Calculated properties

Q: What does r²SCAN with spin–orbit coupling give for GaIrCl6 [C2]?
A: The valence spin splitting is 25 meV, the valence spin splitting coefficient α is 0.21 eV Å and the conduction spin splitting is 31 meV.